La2O3, Mg_i diffusion, hexagonal, doubly positive by RPA+ on HSE06's orbitals (remark: The lowest form's or the saddle's largest moves, in the smaller cell and then in HSE06, add up to over 0.8 Å, so HSE06's value is less sure; this method missed its lab check) -> ΔE_m for migration in the (0 0 1) plane 0.75 eV
TiO2, diffusion of O-site C via O vacancies, rutile, net charge 0 by HSE06 (remark: The test that the top is a first-order saddle didn't settle; In earlier runs, with structures that HSE06 relaxed itself, its barrier was 1.49 eV, so r2SCAN's may not suit this or the later methods; this method missed its lab check) -> barrier to long-range migration in 3D 1.62 eV
L12 FeNi3 (Pm-3m, no. 221), Ni vacancy (V_Ni) diffusion, path: the easiest by r2SCAN on a learned potential's paths -> migration energy 1.37 eV
AlN, B_i diffusion, triply positive by CCSD(T) embedded in RPA+ (remark: this method missed its lab check) -> ΔE_m for migration in the (0 0 1) plane 1.19 eV
PbZrO3 (Amm2, no. 38), O vacancy (V_O) diffusion, ion charge: -2, path: the easiest by HSE06 on a learned potential's paths -> migration energy 0.49 eV
Cu2CdSiSe2S2 (C2), Cu migration by the interstitial mechanism, charge: 1, path: the easiest by r2SCAN on a learned potential's paths -> migration energy 0.27 eV
MgO, B migration by the interstitial mechanism, rock-salt, charge -1, unpaired electrons: 2 by r2SCAN (remark: this method missed its lab check) -> barrier to long-range migration in 3D 3.04 eV
YOF (R-3m), Ni migration by the interstitial mechanism, rhombohedral, charge +2, unpaired electrons: 2 by HSE06 (remark: In r2SCAN the search met a form with two or more host atoms on other elements' sites, 2.5 eV under the path's top) -> ΔE_m for migration in the (0 0 1) plane 2.76 eV
BAs, Br_i diffusion, zinc-blende, singly negative by RPA+ on r2SCAN's orbitals (remark: r2SCAN's gap at that k-point is only 0.43 eV in one structure, and the RPA is unsure at small gaps; this method missed its lab check) -> barrier to long-range migration in 3D 1.06 eV
ZnO, Au_i diffusion, singly positive by HSE06 -> E_mig for 3D diffusion 1.12 eV
Si2N2O (Cmc21), S migration by the interstitial mechanism, orthorhombic, charge -2 by r2SCAN -> migration barrier height along [0 0 1] 0.98 eV, upper bound to the energy barrier for 2D migration in the (1 0 0) plane 3.37 eV
GaSb, H migration by the interstitial mechanism, zinc-blende, charge +1 by CCSD(T) embedded in RPA+ (remark: The region's orbitals weren't clearly set apart from the rest in both structures, so the two regions may not be alike) -> barrier to long-range migration in 3D 0.53 eV
La5Nb2O12 (C2/m, no. 12), La_i diffusion, ion charge: 3, path: the easiest by r2SCAN on a learned potential's paths -> migration energy 1.91 eV
Al2O3, Fe migration by the interstitial mechanism, θ-phase, charge +1, unpaired electrons: 3 by HSE06 (remark: this method missed its lab check) -> E_mig for diffusion along [0 1 0] 0.24 eV
C, diffusion of C-site As via C vacancies, diamond-cubic, singly negative by CCSD(T) embedded in RPA+ (remark: r2SCAN's barrier changed by -0.77 eV from the smaller supercell to the larger, so it may not be converged in the cell's size; r2SCAN's value in the smaller cell, where this and the later corrections are taken, differs from the larger cell's by 0.47 eV; HSE06's own value at that k-point differs by 0.67 eV from that with the cell's usual sampling, so the defect's levels disperse or its state differs; The program warned of gap_may_close; this method missed its lab check) -> barrier to long-range migration in 3D 8.60 eV
SnAsTe3 (R3m, no. 160), Te_i diffusion, path: the easiest by r2SCAN+rVV10 on a learned potential's paths -> migration energy 0.50 eV
SiC, Sn_i diffusion, 3C, doubly positive by RPA+ on r2SCAN's orbitals (remark: The final single points moved r2SCAN's barrier by +0.29 eV, so it depends on the k-points, or on which electronic state a run finds; In r2SCAN another form that isn't compact lies up to 0.3 eV below the one that the barrier counts from; At the lowest form or the saddle a carrier is only weakly bound, and spreads over much of the supercell; At the highest saddle the closed shell isn't the lowest electronic state; r2SCAN's gap at that k-point is only 0.30 eV in one structure, and the RPA is unsure at small gaps; this method missed its lab check) -> barrier to long-range migration in 3D 3.85 eV